DFT results

## Ti5Os4Be (P4/mmm)
r²SCAN results
avg. Bader vol. (Ti): 9.2 Å^3
avg. Bader vol. (Os): 21.3 Å^3
avg. Bader vol. (Be): 11.6 Å^3

## Co3TiS5 (P21/c)
r²SCAN+rVV10 results
average volume per atom: 14.6 Å3/atom

## V2GaC(0001)/HgCdTe2(100) [zincblende (110)] stack
r²SCAN+rVV10 results
remark: this method failed a lab check: work of separation
work of separation W_sep: 2.35 J/m²

## Cd2OSe (100) (Cmc21), film thickness 3.7 Å
r²SCAN+D3(BJ)-ATM results
surface electron affinity: 3.90 eV